Simulation summary

| crystal | space group | theory | remark | result |
|---|---|---|---|---|
| SrInIO6 | #163 | DFT-r2SCAN | - | avg. Bader charge (Sr) 1.72 e; avg. Bader charge (In) 2.00 e; avg. Bader charge (I) 3.63 e; avg. Bader charge (O) -1.23 e |
| PrPd3S4 | Pm-3n | DFT-r2SCAN | - | volume-specific absorption cross-section σ_abs/V of a small sphere in H₂O (400–700 nm) 15 μm²/μm³; volume-specific absorption cross-section σ_abs/V of a small sphere in H₂O (700–1350 nm) 4.1 μm²/μm³ |
| Ca2Hf7O16 | #148 | DFT-r2SCAN | with a line 94% as strong at 298 cm⁻¹ | Raman shift of the strongest line from 120 to 400 cm⁻¹ 283 1/cm |
| Pb3SSeTe | #156 | PET-OMat-S (machine-learned potential) | doubtful: it relaxed to a cell whose proportions differ from the given one's by over 8% | ΔHf -0.35 eV atom⁻¹ |